Calculated properties

| Formula | Space group | Method | Result |
|---|---|---|---|
| Cs2Th(NO3)6 | P21/c | r2SCAN | average frequency weighted by the Cs partial VDOS 53 cm^-1; average frequency weighted by the Th partial VDOS 120 cm^-1; average frequency weighted by the N partial VDOS 936 cm^-1; average frequency weighted by the O partial VDOS 476 cm^-1 |
| tetragonal Ca2As | I4/mmm | r²SCAN+rVV10 | average phonon frequency 146 cm^-1; Debye temperature from the mean lattice vibrational frequency 279 K; width of the largest phonon bandgap 0 cm^-1; ZPVE 27.1 meV/atom; c_V(298 K) 0.461 J/g·K |
| cubic ZnAl2Se4 (zinc aluminum selenide) | Fd-3m | r2SCAN | average frequency weighted by the Zn partial VDOS 142 cm^-1; average frequency weighted by the Al partial VDOS 262 cm^-1; average frequency weighted by the Se partial VDOS 160 cm^-1 |
| monoclinic NaCu2(SeO4)2(OH)2 | C2/m | r2SCAN | average frequency weighted by the Na partial VDOS 126 cm^-1; average frequency weighted by the Cu partial VDOS 231 cm^-1; average frequency weighted by the H partial VDOS 1679 cm^-1; average frequency weighted by the Se partial VDOS 326 cm^-1; average frequency weighted by the O partial VDOS 447 cm^-1 |
| K3Ag3As2 | R-3m | r²SCAN+rVV10 | average frequency weighted by the K partial VDOS 105 cm^-1; average frequency weighted by the Ag partial VDOS 98 cm^-1; average frequency weighted by the As partial VDOS 141 cm^-1 |
| rhombohedral CoIrF6 | R-3 | r²SCAN+U | average frequency weighted by the Co partial VDOS 216 cm^-1; average frequency weighted by the Ir partial VDOS 194 cm^-1; average frequency weighted by the F partial VDOS 330 cm^-1 |
| monoclinic YP5 (yttrium pentaphosphide) | P21/m | r2SCAN | average frequency weighted by the Y partial VDOS 143 cm^-1; average frequency weighted by the P partial VDOS 302 cm^-1 |
| orthorhombic B2SO6 | Ibam | r2SCAN | average frequency weighted by the B partial VDOS 781 cm^-1; average frequency weighted by the S partial VDOS 699 cm^-1; average frequency weighted by the O partial VDOS 580 cm^-1 |
| cubic CuZnCr4Se8 | F-43m | r2SCAN | average frequency weighted by the Cu partial VDOS 135 cm^-1; average frequency weighted by the Zn partial VDOS 147 cm^-1; average frequency weighted by the Cr partial VDOS 214 cm^-1; average frequency weighted by the Se partial VDOS 159 cm^-1 |
| hexagonal La3HfSb5 | P63/mcm | r²SCAN+rVV10 | average frequency weighted by the La partial VDOS 101 cm^-1; average frequency weighted by the Hf partial VDOS 109 cm^-1; average frequency weighted by the Sb partial VDOS 111 cm^-1 |
| cubic Y2Pd2O7 | Fd-3m | r2SCAN | average frequency weighted by the Y partial VDOS 179 cm^-1; average frequency weighted by the Pd partial VDOS 264 cm^-1; average frequency weighted by the O partial VDOS 464 cm^-1 |
| FrSbBrF3 | P-1 | r2SCAN | average frequency weighted by the Fr partial VDOS 42 cm^-1; average frequency weighted by the Sb partial VDOS 145 cm^-1; average frequency weighted by the Br partial VDOS 71 cm^-1; average frequency weighted by the F partial VDOS 263 cm^-1 |
| tetragonal MgMnGe | P4/nmm | r2SCAN | average frequency weighted by the Mg partial VDOS 197 cm^-1; average frequency weighted by the Mn partial VDOS 185 cm^-1; average frequency weighted by the Ge partial VDOS 157 cm^-1 |
| hexagonal Cs2SnGe3O9 | P63/m | r2SCAN | average frequency weighted by the Cs partial VDOS 69 cm^-1; average frequency weighted by the Sn partial VDOS 212 cm^-1; average frequency weighted by the Ge partial VDOS 300 cm^-1; average frequency weighted by the O partial VDOS 450 cm^-1 |
| tetragonal Sm2ReO5 | P4/n | r2SCAN | average frequency weighted by the Sm partial VDOS 138 cm^-1; average frequency weighted by the Re partial VDOS 201 cm^-1; average frequency weighted by the O partial VDOS 423 cm^-1 |
| tetragonal Cr2Al | I4/mmm | r2SCAN | average phonon frequency 258 cm^-1; Debye temperature from the mean lattice vibrational frequency 495 K; width of the largest phonon bandgap 13 cm^-1; ZPVE 48.0 meV/atom; c_V(298 K) 0.500 J/g·K |
| rhombohedral NaLiPb2Br6 | R3 | r²SCAN+rVV10 | average frequency weighted by the Na partial VDOS 159 cm^-1; average frequency weighted by the Li partial VDOS 205 cm^-1; average frequency weighted by the Pb partial VDOS 60 cm^-1; average frequency weighted by the Br partial VDOS 86 cm^-1 |
| antifluorite Rb2O | Fm-3m | r²SCAN+rVV10 | average frequency weighted by the Rb partial VDOS 90 cm^-1; average frequency weighted by the O partial VDOS 208 cm^-1 |
| hexagonal Na3Ba2B6O12F | P63/m | r2SCAN | average frequency weighted by the Na partial VDOS 196 cm^-1; average frequency weighted by the Ba partial VDOS 98 cm^-1; average frequency weighted by the B partial VDOS 906 cm^-1; average frequency weighted by the O partial VDOS 510 cm^-1; average frequency weighted by the F partial VDOS 226 cm^-1 |
| cubic CuCo4AlSe8 | F-43m | r2SCAN | average frequency weighted by the Cu partial VDOS 130 cm^-1; average frequency weighted by the Co partial VDOS 244 cm^-1; average frequency weighted by the Al partial VDOS 307 cm^-1; average frequency weighted by the Se partial VDOS 180 cm^-1 |
| atacamite tribasic copper chloride | - | r2SCAN | average frequency weighted by the Cu partial VDOS 193 cm^-1; average frequency weighted by the O partial VDOS 453 cm^-1; average frequency weighted by the H partial VDOS 1652 cm^-1; average frequency weighted by the Cl partial VDOS 146 cm^-1 |
| tetragonal CsZn4P3 | P4/mmm | r2SCAN | average frequency weighted by the Cs partial VDOS 57 cm^-1; average frequency weighted by the Zn partial VDOS 125 cm^-1; average frequency weighted by the P partial VDOS 247 cm^-1 |
| russellite BWO | - | r2SCAN | average frequency weighted by the Bi partial VDOS 102 cm^-1; average frequency weighted by the W partial VDOS 200 cm^-1; average frequency weighted by the O partial VDOS 420 cm^-1 |
| Pb2Te3 | C2/c | r²SCAN+rVV10 | average frequency weighted by the Pb partial VDOS 53 cm^-1; average frequency weighted by the Te partial VDOS 84 cm^-1 |